triclinic C₁₀H₃Br₂Cl₂IN₂ (P1, no. 1) | r²SCAN+rVV10 | m_e* (9° from c*) 10 m_0 | electron m* at 13° relative to [11̄0] 13 m_0 | electron m* at 10° relative to [110] 17 m_0
KZn2Br5 (P21/m) | r²SCAN+rVV10 | electron effective mass along b 0.32 m_0 | conduction-band effective mass at 15° from the c axis 0.33 m_0 | electron effective mass m* along a direction tilted 15° from the reciprocal axis a* 0.37 m_0
orthorhombic GeTe (Cmcm, no. 63) | r²SCAN+rVV10 | m_e*[001] 0.060 m_0 | effective mass of electrons along the crystallographic a axis 0.16 m_0 | electron effective mass along b 1.1 m_0
monoclinic BaYAlS₄ (P2₁/m, no. 11) | r²SCAN+rVV10 | electron m* at 2° relative to [101̄] 0.51 m_0 | electron effective mass along b 0.66 m_0 | electron m* at 18° relative to [101] 1.0 m_0
monoclinic U(C₂O₄)₂·2H₂O (C2/c, no. 15) | r²SCAN+rVV10 | m_e*[001] 4.7 m_0 | electron effective mass along b 6.5 m_0
rhombohedral RbCd₄P₃ (R3̄m, no. 166) | r²SCAN+rVV10 | ab-plane effective electron mass 0.069 m_0 | m_e*[001] 0.33 m_0
trigonal BaSrV₄N₈ (P3̄1m, no. 162) | r²SCAN | ab-plane effective electron mass 5.3 m_0 | m_e*[001] 14 m_0
CsGdCdS3 (Cmcm) | r²SCAN+rVV10 | m_e*[001] 11 m_0 | effective mass of electrons along the crystallographic a axis 18 m_0
triclinic C₁₅H₁₅F₂NO₃ (P1̄, no. 2) | r²SCAN+rVV10 | electron m* at 9° relative to [11̄0] 3.1 m_0 | electron m* at 14° relative to [110] 30 m_0
C7H4CdN4O3 (P21/c) | r²SCAN+rVV10 | electron effective mass m* along a direction tilted 7° from the reciprocal axis a* 5.9 m_0 | conduction-band effective mass at 7° from the c axis 8.9 m_0 | electron effective mass along b 14 m_0
rhombohedral Ba₂SeBr₂ (R3̄m, no. 166) | r²SCAN+rVV10 | ab-plane effective electron mass 0.58 m_0 | m_e*[001] 1.4 m_0
orthorhombic Eu₂B₅O₉Cl (Pnn2, no. 34) | r²SCAN | electron effective mass along b 0.60 m_0 | effective mass of electrons along the crystallographic a axis 0.60 m_0 | m_e*[001] 0.70 m_0
tetragonal Ra₂CuWO₆ (I4/mmm, no. 139) | r²SCAN | ab-plane effective electron mass 2.0 m_0
rhombohedral KTl₂UBr₆ (R3, no. 146) | r²SCAN+U | ab-plane effective electron mass 3.1 m_0 | m_e*[001] 1.9 m_0
monoclinic C₁₀H₁₈O₅ (C2, no. 5) | r²SCAN+rVV10 | effective mass of electrons along the crystallographic a axis 0.82 m_0 | electron effective mass along b 1.9 m_0
monoclinic KHgPdF₆ (C2, no. 5) | r²SCAN | electron m* at 8° relative to [101] 14 m_0 | electron effective mass along b 26 m_0
rhombohedral RbCo₂RhCl₈ (R3̄, no. 148) | r²SCAN+U+rVV10 | ab-plane effective electron mass 13 m_0 | m_e*[001] 38 m_0
Cs2PtF6 (P-3m1) | r²SCAN | ab-plane effective electron mass 5.3 m_0 | m_e*[001] 16 m_0
rhombohedral KCeTe₂ (R3̄m, no. 166) | r²SCAN+rVV10 | ab-plane effective electron mass 12 m_0
double perovskite Ca₂InSbO₆ | r²SCAN | electron effective mass along b 0.39 m_0 | m_e* (11° from c*) 0.43 m_0 | electron m* at 11° relative to the a axis 0.46 m_0
monoclinic V(C₄O₄)F·2H₂O (P2₁/c, no. 14) | r²SCAN+U+rVV10 | electron m* at 2° relative to the a axis 16 m_0
RbNaI2 (R-3m) | r²SCAN+rVV10 | ab-plane effective electron mass 0.33 m_0 | m_e*[001] 0.31 m_0
orthorhombic Mg₂TiSiN₄ (Pmn2₁, no. 31) | r²SCAN | effective mass of electrons along the crystallographic a axis 1.1 m_0 | m_e*[001] 1.5 m_0 | electron effective mass along b 2.3 m_0
tetragonal GaSbO₄ (I4₁md, no. 109) | r²SCAN | ab-plane effective electron mass 0.28 m_0 | m_e*[001] 0.23 m_0